Calculated properties

crystal; space group; functional; S_vib at 50 K [J/(mol K)]; S_vib at 100 K [J/(mol K)]; S_vib at 200 K [J/(mol K)]; S_vib at 298 K [J/(mol K)]; S_vib at 600 K [J/(mol K)]; S_vib at 1000 K [J/(mol K)]
ErFe₂B₂; I4/mmm, no. 139; DFT (r2SCAN); 7.5; 27.0; 71.0; 108.0; 185.5; 247.0
AgAlSeS; I2₁2₁2₁, no. 24; DFT (r2SCAN); 25.2; 56.0; 104.4; 138.8; 204.4; 254.8